First-principles data

SnZr2PbSe6 (R-3) by DFT-r2SCAN => electron mass in the lightest direction 1.24 mₑ, electron mass in the heaviest direction 1.63 mₑ, electrons' distance to the next band at their edge 0.29 eV, electrons' least distance to the next band, among the states near their edge 0.06 eV, distance from the electrons' edge to the other spin's 0.00 eV, hole mass in the lightest direction 0.84 mₑ